DFT results

Crystal; Space group; Theory; Remark; Result
Hf2TiPd4As4; Pm; r²SCAN + SOC; The undoped crystal's own electrons and holes change the coefficient by 10 μV/K or more up to 10²⁰ per cm³ at 300 K, up to 10²¹ at 600 K and up to 10²¹ at 900 K, and the second set's often at heavier doping and lower temperature too. Those values hang on the overlap, and on giving electrons and holes the same relaxation time. r2SCAN can close a real gap. HSE06 gives these bands no gap; "Seebeck coefficient α (undoped, direction of maximum σ, T = 300 K) 3 uV/K; Seebeck coefficient α (undoped, direction of maximum σ, T = 600 K) 31 uV/K; Seebeck coefficient α (undoped, direction of maximum σ, T = 900 K) 47 uV/K; undoped Seebeck coefficient along the second-best conducting direction at 300 K 10 uV/K; undoped Seebeck coefficient along the second-best conducting direction at 600 K 17 uV/K; undoped Seebeck coefficient along the second-best conducting direction at 900 K 23 uV/K"
cubic CsSnCl3; -; HSE06 + SOC; -; "Seebeck coefficient S of the undoped material at 600 K 297 uV/K; Seebeck coefficient S of the undoped material at 900 K 222 uV/K"